Compound & Space group & Theory & Maximum absolute site-projected moment within Cu spheres [μ_B] \\
\hline
ZrCuS3 & P21/m & HSE06 & 0.46 \\